GaMn$_2$Ti in Fm$\bar{3}$m
functional: DFT-r2SCAN
total magnetic moment: 4.79 μB/formula unit

FeB-type manganese monoboride in Pnma
functional: MS2
total magnetic moment: 1.91 μB/formula unit

Fe$_4$O$_{17}$Rb$_{13}$ in P$\bar{1}$
functional: r2SCAN+U
total magnetic moment: 11.00 μB/formula unit

AsMn$_3$ in P6$_3$22
functional: DFT-r2SCAN
remark: not the ground state
total magnetic moment: 12.30 μB/formula unit